FeSeO4 (space group Pmn21) by BEEF-vdW (remark: not the ground state) -> net magnetic moment 4.00 μB per formula unit
SiP (space group P63/mmc) by r2SCAN meta-GGA -> total spin moment 0.00 μB/formula unit